DFT results

crystal	symmetry	method	50 K vibrational entropy [J/(mol K)]	100 K vibrational entropy [J/(mol K)]	200 K vibrational entropy [J/(mol K)]	298 K vibrational entropy [J/(mol K)]	600 K vibrational entropy [J/(mol K)]	1000 K vibrational entropy [J/(mol K)]	measured
wurtz-stannite Ag2MnSnS4	-	r2SCAN meta-GGA	56.8	123.2	224.8	296.0	429.6	530.4	-
rock-salt HfN	Fm-3m	r2SCAN meta-GGA	3.6	13.8	31.8	46.4	77.2	101.6	standard entropy 45.2 J/(mol K) (cubic, 298 K)